1. orthorhombic osmium sesquisilicide [No. 60], point defect In_{Si}, site 8d at 0.13 0.4 0.4: DD-RSH-CAM (0/-1) charge transition level above the VBM 0.00 eV, (0/-1) charge transition level below the CBM 1.17 eV
2. monoclinic HfAgCsTe3 [No. 11], point defect Hf_{Ag}: r2SCAN+rVV10 with HSE06 band edges (+2/+1) charge transition level above the VBM 0.17 eV, (+2/+1) charge transition level below the CBM 0.60 eV, (+1/0) charge transition level above the VBM 0.68 eV, (+1/0) charge transition level below the CBM 0.09 eV
3. tetragonal HgNa2O2 [No. 139], point defect C_{O}: HSE06 (+2/+1) charge transition level above the VBM 0.34 eV, (+2/+1) charge transition level below the CBM 2.62 eV, (+1/0) charge transition level above the VBM 1.32 eV, (+1/0) charge transition level below the CBM 1.64 eV
4. trigonal Te [P3121], interstitial Cu: r2SCAN+rVV10 with HSE06 band edges (+1/0) charge transition level above the VBM 0.60 eV, (+1/0) charge transition level below the CBM 0.00 eV
5. monoclinic dibismuth trimolybdenum dodecaoxide [No. 14], point defect Cl_{O}, site 4e at 0.38 0.21 0.43: r2SCAN with HSE06 band edges (remark: further charges may be stable) (+1/0) charge transition level above the VBM 2.86 eV, (+1/0) charge transition level below the CBM 0.83 eV
6. orthorhombic Bi3B5O12 [No. 62], point defect Cl_{O}, site 4c at 0.34 0.25 0.15: r2SCAN+rVV10 with HSE06 band edges (+1/0) charge transition level above the VBM 3.51 eV, (+1/0) charge transition level below the CBM 1.19 eV
7. tetragonal ZnCd2MgTe4 [No. 82], point defect V_{Cd}, site 2c at 0 0.5 0.25: HSE06 (remark: further charges may be stable) (+2/0) charge transition level above the VBM 0.34 eV, (+2/0) charge transition level below the CBM 1.80 eV, (0/-2) charge transition level above the VBM 0.70 eV, (0/-2) charge transition level below the CBM 1.44 eV
8. cubic Zn4P6ON12 [No. 217], point defect F_{O}: r2SCAN with HSE06 band edges (+1/-1) charge transition level above the VBM 3.14 eV, (+1/-1) charge transition level below the CBM 1.50 eV
9. olivine-type Ca2SiSe4, point defect Si_{Se}, site 8d at 0.17 0.54 0.26: r2SCAN+rVV10 with HSE06 band edges (remark: further charges may be stable) (+4/+2) charge transition level above the VBM 0.43 eV, (+4/+2) charge transition level below the CBM 3.02 eV, (+2/+1) charge transition level above the VBM 0.91 eV, (+2/+1) charge transition level below the CBM 2.54 eV, (+1/0) charge transition level above the VBM 1.33 eV, (+1/0) charge transition level below the CBM 2.12 eV
10. monoclinic HfO2 [P21/c], Sc on Hf's site next to W on Hf's site: HSE06 (-1/-2) charge transition level above the VBM 5.11 eV, (-1/-2) charge transition level below the CBM 0.58 eV
11. α-alumina [No. 167], Cl_{O}-Y_{Al}: HSE06 (remark: the host may rearrange around Cl_O–Y_Al(-1)) (+1/-1) charge transition level above the VBM 7.90 eV, (+1/-1) charge transition level below the CBM 0.21 eV
12. trigonal barium metatantalate [No. 162], point defect La_{Ba}: r2SCAN with HSE06 band edges (+1/0) charge transition level above the VBM 4.55 eV, (+1/0) charge transition level below the CBM 1.38 eV
13. B8 barium oxide, point defect O_{i}: r2SCAN with HSE06 band edges (0/-2) charge transition level above the VBM 2.01 eV, (0/-2) charge transition level below the CBM 1.79 eV
14. InAlAs2 [R3m], In vacancy: r2SCAN+rVV10 with HSE06 band edges (remark: further charges may be stable) (+3/+1) charge transition level above the VBM 0.07 eV, (+3/+1) charge transition level below the CBM 1.32 eV, (+1/-2) charge transition level above the VBM 0.51 eV, (+1/-2) charge transition level below the CBM 0.88 eV, (-2/-3) charge transition level above the VBM 0.80 eV, (-2/-3) charge transition level below the CBM 0.58 eV
15. beta-tantalum oxynitride [No. 14], point defect V_{O}: DD-RSH-CAM (remark: further charges may be stable) (+2/+1) charge transition level above the VBM 2.44 eV, (+2/+1) charge transition level below the CBM 0.95 eV, (+1/0) charge transition level above the VBM 2.78 eV, (+1/0) charge transition level below the CBM 0.60 eV
16. Ca2ZnO3 [Cmc21], Al on Zn's site: HSE06 (+1/0) charge transition level above the VBM 4.00 eV, (+1/0) charge transition level below the CBM 0.07 eV
17. monoclinic hafnium tetraiodide [No. 15], point defect Sc_{Hf}: DD-RSH-CAM (remark: further charges may be stable) (+1/0) charge transition level above the VBM 0.62 eV, (+1/0) charge transition level below the CBM 2.96 eV, (0/-1) charge transition level above the VBM 1.18 eV, (0/-1) charge transition level below the CBM 2.40 eV
18. cubic Ga7InAs8 [No. 216], point defect Mg_{Ga}, site 4b at 0.5 0.5 0.5: r2SCAN with HSE06 band edges (0/-1) charge transition level above the VBM 0.03 eV, (0/-1) charge transition level below the CBM 1.02 eV
19. orthorhombic CdMg2S3 [No. 43], point defect V_{Mg}, site 8a at 0 0 0: r2SCAN with HSE06 band edges (remark: further charges may be stable) (+4/+2) charge transition level above the VBM 0.20 eV, (+4/+2) charge transition level below the CBM 3.37 eV, (-1/-2) charge transition level above the VBM 2.02 eV, (-1/-2) charge transition level below the CBM 1.55 eV
20. orthorhombic SnBeAsP [No. 24], point defect V_{Sn}: HSE06 (+1/0) charge transition level above the VBM 0.16 eV, (+1/0) charge transition level below the CBM 1.22 eV
21. cubic PrNaTe2 [No. 227], point defect V_{Pr}: r2SCAN+rVV10 with HSE06 band edges (remark: further charges may be stable; 4f levels left out) (+3/+2) charge transition level above the VBM 0.04 eV, (+3/+2) charge transition level below the CBM 1.58 eV, (+2/+1) charge transition level above the VBM 0.11 eV, (+2/+1) charge transition level below the CBM 1.51 eV, (+1/-2) charge transition level above the VBM 0.76 eV, (+1/-2) charge transition level below the CBM 0.87 eV
22. tetragonal zinc aluminum selenide [No. 82], point defect Al_{Zn}: HSE06 (+1/-1) charge transition level above the VBM 3.13 eV, (+1/-1) charge transition level below the CBM 0.17 eV
23. O66.67Zr16.67Si16.67 glass, point defect Cl_{i}, mean over sites: HSE06 (remark: this method failed its lab check; a learned potential made the glass) (+1/0) charge transition level above the VBM 2.38 eV, (+1/0) charge transition level below the CBM 3.18 eV, (0/-1) charge transition level above the VBM 1.57 eV, (0/-1) charge transition level below the CBM 4.00 eV, (+1/-1) charge transition level above the VBM 1.98 eV, (+1/-1) charge transition level below the CBM 3.59 eV
24. tetragonal Mg3CaSiN4 [No. 88], point defect V_{N}, site 16f at 0.1 0.42 0.45: DD-RSH-CAM (remark: further charges may be stable) (0/-1) charge transition level above the VBM 4.19 eV, (0/-1) charge transition level below the CBM 0.16 eV